DFT results

Crystal  Symmetry  Functional  Result
orthorhombic WNb2ReSe8  Pmm2  BEEF-vdW  unit-cell volume 272.4 Å³; number of atoms in the cell 12; volume per atom 22.70 Å³
In<sub>5</sub>PSb<sub>4</sub>  R3m  DFT (PBEsol)  conventional cell volume (hexagonal axes) 980.8 Å³; number of atoms in the cell 30; volume per atom 32.69 Å³
Zn<sub>3</sub>Hg<sub>2</sub>S<sub>2</sub>Te<sub>3</sub>  Imm2  DFT (PBEsol)  unit cell volume 531.8 Å³; number of formula units Z 2
TlPuO<sub>6</sub>Se  P1  DFT (r2SCAN)  unit cell volume (Z = 1) 167.8 Å³; volume per atom 18.64 Å³
Zn<sub>6</sub>Pd<sub>2</sub>Rh<sub>4</sub>Sr<sub>3</sub>  I4/mmm  r²SCAN+rVV10  cell volume V 566.4 Å³; number of atoms in the cell 30
Li2MgSi  P-43m  hybrid DFT (HSE06)  conventional cell volume 254.2 Å³; number of formula units Z 4
VCaAs<sub>2</sub>O<sub>8</sub>  C2/m  MACE-MPA-0 (machine-learned potential)  unit-cell volume (24 atoms) 324.7 Å³
Ta<sub>2</sub>SiS<sub>2</sub>  R-3m  PBE+D3(BJ)  cell volume (hexagonal axes, Z = 3) 272.7 Å³
MnN<sub>2</sub>H<sub>4</sub>  Ibam  DFT (r2SCAN)  unit-cell volume (28 atoms) 270.2 Å³; volume per atom 9.650 Å³
Rb2MnSnS4  I-42m  DFT (PBEsol)  cell volume 412.4 Å³; number of formula units Z 2
C15 Al<sub>2</sub>Y  -  DFT (r2SCAN)  volume of the unit cell (Z = 8) 484.4 Å³
NbZrP  I4/mmm  TM  conventional cell volume 204.1 Å³; number of formula units Z 4
Ni2Co4Pd  R3m  DFT (PBEsol)  unit cell volume (hexagonal axes) 233.6 Å³; number of formula units Z 3; volume per atom 11.12 Å³
beta-quartz GeO<sub>2</sub>  P6<sub>2</sub>22  PET-OMAD-S+D3(BJ) (machine-learned potential)  conventional cell volume (9 atoms) 146.2 Å³
Pb2CdSnSe4  R3m  BLYP  unit-cell volume (hexagonal axes) 750.2 Å³; number of formula units Z 3
Pb<sub>5</sub>Sr<sub>3</sub>O<sub>8</sub>  Cm  rev-vdW-DF2  conventional cell volume 574.2 Å³; number of atoms in the cell 32; volume per atom 17.95 Å³